Computed values

Calculations on Cs3AgPo [P63/m] with r2SCAN+rVV10 yield an energy above hull of 43 meV/atom, a cohesive energy of 2.23 eV/atom, a states at Fermi level of 0.28 per eV per atom, an unenhanced Sommerfeld coefficient of 3.30 mJ/(mol K²), a density of 4.85 g/cm³ and a formation energy with spin-orbit coupling of -0.602 eV/atom.
Calculations on Sr$_5$Sn$_2$Bi$_2$ [Cmce, no. 64] with r2SCAN+rVV10 yield an energy above hull of 48 meV/atom, a cohesive energy of 3.35 eV/atom, a states at Fermi level of 0.18 per eV per atom, an unenhanced Sommerfeld coefficient of 3.69 mJ/(mol K²), a density of 5.47 g/cm³ and a formation energy with spin-orbit coupling of -0.937 eV/atom.
With DFT (r2SCAN), we obtain for Au$_3$Zn$_8$ [C2/m, no. 12] an energy above hull of 31 meV/atom, a cohesive energy of 2.16 eV/atom, a states at Fermi level of 0.17 per eV per atom, an unenhanced Sommerfeld coefficient of 4.3 mJ/(mol K²), a density of 11.33 g/cm³ and a formation energy with spin-orbit coupling of -0.167 eV/atom.
Calculations on MgPd$_5$P$_2$ [Immm, no. 71] with DFT (r2SCAN) yield an energy above hull of 89 meV/atom, a cohesive energy of 4.15 eV/atom, a states at Fermi level of 0.37 per eV per atom, an unenhanced Sommerfeld coefficient of 7.04 mJ/(mol K²) and a density of 8.14 g/cm³.
With DFT (r2SCAN), we obtain for TiMoZn$_2$ [P4/mmm, no. 123] an energy above hull of 82 meV/atom, a cohesive energy of 3.45 eV/atom, a states at Fermi level of 0.51 per eV per atom, an unenhanced Sommerfeld coefficient of 4.84 mJ/(mol K²) and a density of 7.80 g/cm³.
Calculations on CaPdAg [Imma, no. 74] with DFT (r2SCAN) yield an energy above hull of 8 meV/atom, a cohesive energy of 3.52 eV/atom, a states at Fermi level of 0.31 per eV per atom, an unenhanced Sommerfeld coefficient of 2.22 mJ/(mol K²) and a density of 6.99 g/cm³.
Calculations on Sc$_3$MgN [Pm$\bar{3}$m, no. 221] with DFT (r2SCAN) yield an energy above hull of 0.0 meV/atom, a cohesive energy of 4.62 eV/atom, a states at Fermi level of 0.77 per eV per atom, an unenhanced Sommerfeld coefficient of 9.15 mJ/(mol K²) and a density of 3.13 g/cm³.
With DFT (r2SCAN), we obtain for B2 YbMg an energy above hull of 2 meV/atom, a cohesive energy of 1.97 eV/atom, a states at Fermi level of 1.16 per eV per atom, an unenhanced Sommerfeld coefficient of 5.50 mJ/(mol K²), a density of 5.71 g/cm³ and a formation energy with spin-orbit coupling of -0.104 eV/atom.